Compound	Space group	Functional	Shear modulus [GPa]	Young's modulus [GPa]	Poisson ratio	Density [g/cm³]	Hydrostatic bulk modulus [GPa]	Universal anisotropy index
Al5Ge	Cmmm	r2SCAN	22.6	62.4	0.38	3.54	85.0	0.32